Simulation summary

| Crystal | Symmetry | Functional | Energy spacing of the two uppermost valence bands [eV] |
|---|---|---|---|
| C6H7ClO4S | P212121, orthorhombic | r2SCAN+rVV10 | 0.00 |
| ClF2NaO2 | Cmcm, orthorhombic | r2SCAN meta-GGA | 0.00 |
| FrI3Mg | P63/mmc, hexagonal | r2SCAN+rVV10 | 0.15 |
| Be8O11Rb6 | P-1, triclinic | r2SCAN meta-GGA | 0.04 |
| AlCl6NaRb2 | Fm-3m, cubic | r2SCAN+rVV10 | 0.00 |
| zinc blende TeZn | - | r2SCAN+rVV10 | 0.00 |
| Br2I4Rb2Zr | I4/mmm, tetragonal | r2SCAN+rVV10 | 0.15 |
| HgInBF4 | C2/m | r2SCAN+rVV10 | 1.66 |
| CCsKN2 | Cm, monoclinic | r2SCAN meta-GGA | 0.11 |
| As4SnTe7 | P-3m1, trigonal | r2SCAN+rVV10 | 0.20 |
| LaS6ScY2 | R3, rhombohedral | r2SCAN+rVV10 | 0.04 |
| AuNa2NpO6 | C2/m, monoclinic | r2SCAN meta-GGA | 0.08 |
| O6Si2SnZn | C2/c, monoclinic | r2SCAN meta-GGA | 0.46 |
| C12H24N3O12Sm | R3, rhombohedral | r2SCAN+rVV10 | 0.00 |
| F6Li5Na | C2/m, monoclinic | r2SCAN meta-GGA | 0.00 |
| CsO3SeTl | P-3m1, trigonal | r2SCAN meta-GGA | 0.57 |
| Au2CuKS2 | C2/m, monoclinic | r2SCAN+rVV10 | 0.32 |
| Ba2(HF)3(AsF6)(BF4)2F | P63/mmc | r2SCAN meta-GGA | 0.00 |
| C13H9FO3 | P-1, triclinic | r2SCAN+rVV10 | 0.06 |
| BaO7Pa2Rb2 | I4/mmm, tetragonal | r2SCAN meta-GGA | 0.10 |
| F4HgRa | C2/c, monoclinic | r2SCAN meta-GGA | 0.10 |
| AlBiO6Te | P-31c, trigonal | r2SCAN meta-GGA | 1.10 |
| SrYAgCl6 | P-31c | r2SCAN+rVV10 | 0.00 |
| AsCs4K2Sb | P-6m2, hexagonal | r2SCAN+rVV10 | 0.04 |